First-principles data

formula; space group; theory; remark; result
CrIr₃; No. 10; DFT (LDA); not the ground state; magnetic moment 0.00 μB per formula unit
ZnSi5P; C2/m; r2SCAN+rVV10; -; total magnetization per formula unit 0.00 μ_B
Li₄MgNiSn₂; No. 160; DFT-r2SCAN; -; total magnetization per formula unit 0.00 μ_B
Au₅FGe₃; No. 1; DFT-PBEsol; -; net magnetic moment 0.00 μB per formula unit